compound, space group, theory, number of 5d electrons per lanthanum atom in filled states, "lanthanum 5d band centre (filled states only, Fermi level at zero) [eV]", number of 4f electrons per lanthanum atom in filled states, "lanthanum 4f band centre (filled states only, Fermi level at zero) [eV]", number of 5d electrons per platinum atom in filled states, "platinum 5d band centre (filled states only, Fermi level at zero) [eV]"
tetragonal La2MgPt3Sn4, "P-4m2, no. 115", r²SCAN, 2.1, -2.31, 0.2, -1.60, 9.1, -3.51